First-principles data

formula	space group	system	method	remark	result
CaLu2O4	Cmcm	-	r²SCAN	-	rms displacement along one axis at 0 K (Ca) 0.049 Å; rms displacement along one axis at 0 K (Lu) 0.029 Å; rms displacement along one axis at 0 K (O) 0.055 Å
CaMnFe4O8	R3m	-	r²SCAN+U	-	formation energy -1.9 eV per atom
monoclinic V2Mo2C3	No. 12	-	PBEsol+DMFT at 600 K with a fixed double counting, paramagnetic	-	paramagnet's gap by DMFT 0.0 eV; mass enhancement by DMFT 1.17; electronic heat capacity coefficient γ by DMFT, per formula unit 10.5 mJ/(mol K²); largest instantaneous local moment along one axis by DMFT 1.75 μB; paramagnet's largest lasting local moment along one axis by DMFT 0.10 μB
zinc-blende beryllium sulphide	No. 216	-1.5% biaxial strain parallel to (001)	r²SCAN	-	lowest optical phonon at the zone centre (negative if imaginary) 569.2 cm⁻¹
SrO2	I4/mmm	-	RPBE	-	calculated band gap 3.0 eV
tetragonal MnNi4	No. 87	(1 2 1) face, terminated by MnNi4 over MnNi4	r²SCAN	-	tensile surface stress averaged over directions 2.0 N/m
hexagonal Sc3P2Bi	No. 194	-4.5% [0001] uniaxial strain	r²SCAN	-	calculated band gap 0.0 eV
Cmcm FeAl6(100)/F-43m ScNiBi(110) Schottky contact	-	-	r²SCAN+rVV10 with HSE06 band edges	this method failed a lab check: a barrier's change between two metals on one substrate	electron barrier 0.285 eV; hole barrier -0.0811 eV